First-principles data

Cs3Li2ScCl2F6 (P-3m1) by r2SCAN → net moment 0.00 μB/formula unit
MnTiVO4 (Cm) by WC (remark: another spin order may be lower) → net moment 2.57 μB/formula unit
CoAl4As4Se (R3m) by PBEsol (remark: another spin order may be lower) → net moment 1.70 μB/formula unit
Rb2PbO3 (C2/m) by r2SCAN → net moment 0.00 μB/formula unit